r2SCAN+rVV10 predicts that BaAgSb2 [P4/nmm] has a perceptual lightness L* of 61, a color coordinate a* of 22, a colour coordinate b* of 0.00 and a metric chroma C*ab of 22.
r2SCAN predicts that Cu4Se3 [Fd-3m] has a perceptual lightness L* of 50, a color coordinate a* of -16, a colour coordinate b* of -14 and a metric chroma C*ab of 21.
r2SCAN gives CuAmSe2 [P3m1] a perceptual lightness L* of 51, a color coordinate a* of 4, a colour coordinate b* of -6 and a metric chroma C*ab of 7.
r2SCAN predicts that BaPb3 [R-3m] has a perceptual lightness L* of 84, a color coordinate a* of 0.00, a colour coordinate b* of 0.00 and a metric chroma C*ab of 0.00.
r2SCAN gives Sr2PdSi3 [Fmmm] a perceptual lightness L* of 66, a color coordinate a* of 4, a colour coordinate b* of 1 and a metric chroma C*ab of 4.
r2SCAN gives Sc6Ru5Rh [Immm] a perceptual lightness L* of 69, a color coordinate a* of -6, a colour coordinate b* of 0.00 and a metric chroma C*ab of 6.
r2SCAN gives La2GaAl2Si [P-6m2] a perceptual lightness L* of 76, a color coordinate a* of -1, a colour coordinate b* of 1 and a metric chroma C*ab of 2.
r2SCAN gives Ti6Si2P [P-62m] a perceptual lightness L* of 75, a color coordinate a* of 10, a colour coordinate b* of 3 and a metric chroma C*ab of 11.